r2SCAN meta-GGA gives Ho3Mn2Ni7 (No. 166) a shear modulus of 58 GPa and a Young's modulus of 151 GPa.